Within DFT-r2SCAN, PuPtCd₂O₆ [C2/m] is found to have an E_hull of 134 meV per atom, a cohesive energy E_c of 4.49 eV/atom, a density of 9.22 g cm⁻³ and an E_form (SOC) of -1.723 eV/atom. CuTi₆P₂ [P6̄2m] was studied in DFT-r2SCAN, where its 11 component of the elastic stiffness tensor in Voigt notation equals 290 GPa, its 12 component of the elastic stiffness tensor in Voigt notation equals 102 GPa, its 13 component of the elastic stiffness tensor in Voigt notation equals 97.8 GPa, its 33 component of the elastic stiffness tensor in Voigt notation equals 229 GPa and its 44 component of the elastic stiffness tensor in Voigt notation equals 104 GPa. Within r²SCAN+rVV10, SnCr₄Te₈ [R3̄m] is found to have a calculated bandgap of 0.0 eV. Within r²SCAN with HSE06 band edges, Zn vacancy in Ag2Zn3F8 [C2/m] (site 2a at 0 0 0) (remark: further charges may be stable) is found to have a zero-phonon line (ZPL) for electron capture at q = -1 of 0.79 eV, a Franck-Condon shift d_FC for capture of an electron by a center of charge -1 of 1.20 eV, an average phonon energy ⟨ħω⟩ for electron trapping at a defect of charge -1 of 44 meV, a lower limit on the Huang–Rhys factor for electron capture by a center of charge -1 of 27.6 and a classical electron capture barrier for charge state -1 of 0.04 eV. CuSr₂Li₇N₄ [Imm2] was studied in DFT-r2SCAN, where its E_hull equals 8 meV per atom, its cohesive energy E_c equals 3.20 eV/atom and its density equals 2.98 g cm⁻³. Ca₂Cs₃At₂Cl₅ [I4/mmm] was studied in r²SCAN + spin-orbit coupling, where its E_g (r2SCAN+SOC) equals 3.69 eV. Within DFT-r2SCAN, PtNiLa [P6̄m2] is found to have a maximum spin moment within an atomic sphere of 0.57 Bohr magnetons. Within r²SCAN+rVV10, NBrCl [P-1] is found to have a NN N–N separation of 1.09 Å and a minimum Br–Cl interatomic distance of 2.40 Å. Within r²SCAN + spin-orbit coupling, Ga₃Co₇ [C2/m] is found to have a spin magnetization of 1.09 T. Sr2BeZrS5 [Cmc21] was studied in DFT-r2SCAN, where its minimum Be–S interatomic distance equals 2.04 Å, its minimum Zr–S interatomic distance equals 2.51 Å and its minimum Sr–S interatomic distance equals 2.90 Å. TiCrAs₂ [P3̄m1] (on the lattice of CrHfAs2) was studied in DFT-r2SCAN, where its mean NN distance equals 2.632 Å and its average nearest-neighbor distance at the 8-coordinate Ti site equals 2.779 Å. Within DFT-HSE06, Zn vacancy in wurtzite ZnO [P63mc] is found to have a zero-phonon line (ZPL) for electron capture at q = -1 of 1.47 eV, a Franck-Condon shift d_FC for capture of an electron by a center of charge -1 of 0.56 eV, an average phonon energy ⟨ħω⟩ for electron trapping at a defect of charge -1 of 50 meV, a lower limit on the Huang–Rhys factor for electron capture by a center of charge -1 of 11.0, a classical electron capture barrier for charge state -1 of 0.38 eV and an E_em (radiative e⁻ capture, initial charge -1) of 0.92 eV. Within DFT-r2SCAN, SnRh₂Y₅ [I4/mcm] is found to have an average QTAIM atomic volume of Y of 18.9 Å³, an average QTAIM atomic volume of Rh of 32.0 Å³ and an average QTAIM atomic volume of Sn of 44.5 Å³. GaCdCsF₆ [Imma] was studied in DFT-r2SCAN, where its V_zz at the Cs nucleus equals -0.97 ×10²¹ V/m², its EFG asymmetry (Cs) equals 0.51, its absolute value of the nuclear quadrupole coupling constant of cesium equals 0.080 MHz, its highest-frequency Cs NQR line equals 0.017 MHz, its V_zz at the Cd nucleus equals 8.02 ×10²¹ V/m² and its EFG asymmetry (Cd) equals 0.75. ordered Mg₀.₇₅Hg₀.₂₅S [Pmn2₁] was studied in DFT-r2SCAN, where its modulus of elasticity in shear equals 19.1 GPa, its E equals 51.8 GPa, its Poisson's ratio equals 0.35, its density equals 3.55 g cm⁻³, its hydrostatic bulk modulus equals 59.2 GPa and its Ranganathan–Ostoja-Starzewski anisotropy index equals 0.12. Ga₈Cu₂Ni [C2/m] was studied in DFT-r2SCAN, where its nickel 3d occupation number per atom equals 8.9, its nickel 3d band centre (filled states only, Fermi level at zero) equals -2.52 eV, its copper 3d occupation number per atom equals 9.7, its copper 3d band centre (filled states only, Fermi level at zero) equals -3.85 eV, its gallium 4s occupation number per atom equals 1.2 and its gallium 4s band centre (filled states only, Fermi level at zero) equals -6.25 eV.